{"formula": "IrLa2Rh3", "sg": "#166", "xc": "r2SCAN meta-GGA", "electric field gradient Vzz at La [×10²¹ V/m²]": 1.42, "EFG asymmetry parameter η at the La site": 0.00, "absolute value of eQV_zz/h at the lanthanum nucleus [MHz]": 7.07, "maximum lanthanum nuclear quadrupole resonance (NQR) frequency [MHz]": 1.52, "electric field gradient Vzz at Rh [×10²¹ V/m²]": -9.49, "EFG asymmetry parameter η at the Rh site": 0.07}
{"formula": "Ti2Pd3", "sg": "C2/m", "xc": "r2SCAN meta-GGA", "electric field gradient Vzz at Ti [×10²¹ V/m²]": -0.29, "EFG asymmetry parameter η at the Ti site": 0.19, "absolute value of eQV_zz/h at the titanium nucleus [MHz]": 1.71, "maximum titanium nuclear quadrupole resonance (NQR) frequency [MHz]": 0.365}
{"formula": "In3La3Pd2Zn", "sg": "#189", "xc": "r2SCAN meta-GGA", "electric field gradient Vzz at La [×10²¹ V/m²]": -6.47, "EFG asymmetry parameter η at the La site": 0.24, "absolute value of eQV_zz/h at the lanthanum nucleus [MHz]": 32.2, "maximum lanthanum nuclear quadrupole resonance (NQR) frequency [MHz]": 6.86, "electric field gradient Vzz at Pd [×10²¹ V/m²]": 15.5, "EFG asymmetry parameter η at the Pd site": 0.00}
{"formula": "Bi3Sr", "sg": "#221", "xc": "r²SCAN+rVV10", "electric field gradient Vzz at Sr [×10²¹ V/m²]": 0.00, "electric field gradient Vzz at Bi [×10²¹ V/m²]": 55.5, "EFG asymmetry parameter η at the Bi site": 0.00, "absolute value of eQV_zz/h at the bismuth nucleus [MHz]": 567, "maximum bismuth nuclear quadrupole resonance (NQR) frequency [MHz]": 94.4}
{"formula": "Ag4Al2Y", "sg": "#139", "xc": "r2SCAN meta-GGA", "electric field gradient Vzz at Y [×10²¹ V/m²]": -0.42, "EFG asymmetry parameter η at the Y site": 0.00, "electric field gradient Vzz at Ag [×10²¹ V/m²]": 2.75, "EFG asymmetry parameter η at the Ag site": 0.47, "electric field gradient Vzz at Al [×10²¹ V/m²]": -0.53, "EFG asymmetry parameter η at the Al site": 0.00}
{"formula": "Au3GaSn", "sg": "P21/m", "xc": "r2SCAN meta-GGA", "electric field gradient Vzz at Ga [×10²¹ V/m²]": 6.27, "EFG asymmetry parameter η at the Ga site": 0.03, "absolute value of eQV_zz/h at the gallium nucleus [MHz]": 25.9, "maximum gallium nuclear quadrupole resonance (NQR) frequency [MHz]": 13.0, "electric field gradient Vzz at Sn [×10²¹ V/m²]": 4.85, "EFG asymmetry parameter η at the Sn site": 0.60}
{"formula": "B8Cr2ScY", "sg": "#10", "xc": "r2SCAN meta-GGA", "electric field gradient Vzz at Y [×10²¹ V/m²]": -2.89, "EFG asymmetry parameter η at the Y site": 0.74, "electric field gradient Vzz at Sc [×10²¹ V/m²]": -1.47, "EFG asymmetry parameter η at the Sc site": 0.42, "absolute value of eQV_zz/h at the scandium nucleus [MHz]": 7.83, "maximum scandium nuclear quadrupole resonance (NQR) frequency [MHz]": 1.65}
{"formula": "PdPt2Te4", "sg": "C2/m", "xc": "r2SCAN meta-GGA", "electric field gradient Vzz at Pd [×10²¹ V/m²]": -4.05, "absolute value of eQV_zz/h at the palladium nucleus [MHz]": 64.6, "maximum palladium nuclear quadrupole resonance (NQR) frequency [MHz]": 19.0}
{"formula": "As4Hf2Ni4Zr", "sg": "#6", "xc": "r2SCAN meta-GGA", "electric field gradient Vzz at Zr [×10²¹ V/m²]": -2.96, "EFG asymmetry parameter η at the Zr site": 0.73, "absolute value of eQV_zz/h at the zirconium nucleus [MHz]": 12.6, "maximum zirconium nuclear quadrupole resonance (NQR) frequency [MHz]": 3.49}
{"formula": "Eu4I6O", "sg": "#186", "xc": "r²SCAN+rVV10", "electric field gradient Vzz at O [×10²¹ V/m²]": 0.50, "EFG asymmetry parameter η at the O site": 0.00, "absolute value of eQV_zz/h at the oxygen nucleus [MHz]": 0.312, "maximum oxygen nuclear quadrupole resonance (NQR) frequency [MHz]": 0.093}
{"formula": "C16H16O2", "sg": "#14", "xc": "r²SCAN+rVV10", "electric field gradient Vzz at O [×10²¹ V/m²]": -18.2, "EFG asymmetry parameter η at the O site": 0.20, "absolute value of eQV_zz/h at the oxygen nucleus [MHz]": 11.3, "maximum oxygen nuclear quadrupole resonance (NQR) frequency [MHz]": 3.35}
{"formula": "CuGdOTe", "sg": "#129", "xc": "r2SCAN meta-GGA", "electric field gradient Vzz at Gd [×10²¹ V/m²]": 16.4, "EFG asymmetry parameter η at the Gd site": 0.00, "absolute value of eQV_zz/h at the gadolinium nucleus [MHz]": 503, "maximum gadolinium nuclear quadrupole resonance (NQR) frequency [MHz]": 251, "electric field gradient Vzz at Cu [×10²¹ V/m²]": -0.64, "EFG asymmetry parameter η at the Cu site": 0.00}
{"formula": "Al4LaSc3", "sg": "#51", "xc": "r2SCAN meta-GGA", "electric field gradient Vzz at La [×10²¹ V/m²]": 9.02, "EFG asymmetry parameter η at the La site": 0.44, "absolute value of eQV_zz/h at the lanthanum nucleus [MHz]": 44.9, "maximum lanthanum nuclear quadrupole resonance (NQR) frequency [MHz]": 9.44}
{"formula": "AgBr2F4Pt", "sg": "#12", "xc": "r2SCAN meta-GGA", "electric field gradient Vzz at Ag [×10²¹ V/m²]": 5.60, "EFG asymmetry parameter η at the Ag site": 0.13, "electric field gradient Vzz at Br [×10²¹ V/m²]": -34.5, "EFG asymmetry parameter η at the Br site": 0.80, "absolute value of eQV_zz/h at the bromine nucleus [MHz]": 258, "maximum bromine nuclear quadrupole resonance (NQR) frequency [MHz]": 142}
{"formula": "TiMnPt2", "sg": "Pmmm", "xc": "r2SCAN meta-GGA", "electric field gradient Vzz at Ti [×10²¹ V/m²]": 0.59, "EFG asymmetry parameter η at the Ti site": 0.83, "absolute value of eQV_zz/h at the titanium nucleus [MHz]": 3.50, "maximum titanium nuclear quadrupole resonance (NQR) frequency [MHz]": 0.694, "electric field gradient Vzz at Mn [×10²¹ V/m²]": -1.42, "EFG asymmetry parameter η at the Mn site": 0.58}
{"formula": "CaRb4S12U3", "sg": "#229", "xc": "r²SCAN+rVV10", "electric field gradient Vzz at Rb [×10²¹ V/m²]": 0.47, "EFG asymmetry parameter η at the Rb site": 0.00, "absolute value of eQV_zz/h at the rubidium nucleus [MHz]": 1.52, "maximum rubidium nuclear quadrupole resonance (NQR) frequency [MHz]": 0.760, "electric field gradient Vzz at Ca [×10²¹ V/m²]": 0.00}
{"formula": "CsLiPb2Br6", "sg": "R3", "xc": "r²SCAN+rVV10", "electric field gradient Vzz at Cs [×10²¹ V/m²]": 6.24, "EFG asymmetry parameter η at the Cs site": 0.00, "absolute value of eQV_zz/h at the cesium nucleus [MHz]": 0.517, "maximum cesium nuclear quadrupole resonance (NQR) frequency [MHz]": 0.111, "electric field gradient Vzz at Li [×10²¹ V/m²]": 0.00}
{"formula": "BiIn4Te2", "sg": "#12", "xc": "r²SCAN+rVV10", "electric field gradient Vzz at Bi [×10²¹ V/m²]": 7.42, "EFG asymmetry parameter η at the Bi site": 0.24, "absolute value of eQV_zz/h at the bismuth nucleus [MHz]": 75.7, "maximum bismuth nuclear quadrupole resonance (NQR) frequency [MHz]": 12.6, "electric field gradient Vzz at Te [×10²¹ V/m²]": -19.2, "EFG asymmetry parameter η at the Te site": 0.28}
{"formula": "AlGa2Ni4Zr", "sg": "#166", "xc": "r2SCAN meta-GGA", "electric field gradient Vzz at Zr [×10²¹ V/m²]": -4.90, "EFG asymmetry parameter η at the Zr site": 0.00, "absolute value of eQV_zz/h at the zirconium nucleus [MHz]": 20.8, "maximum zirconium nuclear quadrupole resonance (NQR) frequency [MHz]": 6.25, "electric field gradient Vzz at Ga [×10²¹ V/m²]": 6.31, "EFG asymmetry parameter η at the Ga site": 0.00}
{"formula": "La6ZnIn", "sg": "I4/mmm", "xc": "r2SCAN meta-GGA", "electric field gradient Vzz at Zn [×10²¹ V/m²]": -2.51, "EFG asymmetry parameter η at the Zn site": 0.00, "absolute value of eQV_zz/h at the zinc nucleus [MHz]": 7.42, "maximum zinc nuclear quadrupole resonance (NQR) frequency [MHz]": 2.23, "electric field gradient Vzz at In [×10²¹ V/m²]": -3.04, "EFG asymmetry parameter η at the In site": 0.00}
{"formula": "FrGdTe2", "sg": "#166", "xc": "r²SCAN+rVV10", "electric field gradient Vzz at Fr [×10²¹ V/m²]": -27.5, "EFG asymmetry parameter η at the Fr site": 0.00, "electric field gradient Vzz at Gd [×10²¹ V/m²]": 1.23, "EFG asymmetry parameter η at the Gd site": 0.05, "absolute value of eQV_zz/h at the gadolinium nucleus [MHz]": 37.7, "maximum gadolinium nuclear quadrupole resonance (NQR) frequency [MHz]": 18.9}
{"formula": "Pd2SrY", "sg": "#123", "xc": "r2SCAN meta-GGA", "electric field gradient Vzz at Sr [×10²¹ V/m²]": -3.39, "EFG asymmetry parameter η at the Sr site": 0.00, "absolute value of eQV_zz/h at the strontium nucleus [MHz]": 25.0, "maximum strontium nuclear quadrupole resonance (NQR) frequency [MHz]": 4.17, "electric field gradient Vzz at Y [×10²¹ V/m²]": 4.21, "EFG asymmetry parameter η at the Y site": 0.00}
{"formula": "In4IrRuSr2", "sg": "#38", "xc": "r2SCAN meta-GGA", "electric field gradient Vzz at Ru [×10²¹ V/m²]": -5.83, "absolute value of eQV_zz/h at the ruthenium nucleus [MHz]": 64.8, "maximum ruthenium nuclear quadrupole resonance (NQR) frequency [MHz]": 19.4}
{"formula": "Cl6Cs2Pd", "sg": "#225", "xc": "r²SCAN+rVV10", "electric field gradient Vzz at Cs [×10²¹ V/m²]": 0.00, "electric field gradient Vzz at Pd [×10²¹ V/m²]": 0.00, "electric field gradient Vzz at Cl [×10²¹ V/m²]": 27.3, "EFG asymmetry parameter η at the Cl site": 0.00, "absolute value of eQV_zz/h at the chlorine nucleus [MHz]": 54.0, "maximum chlorine nuclear quadrupole resonance (NQR) frequency [MHz]": 27.0}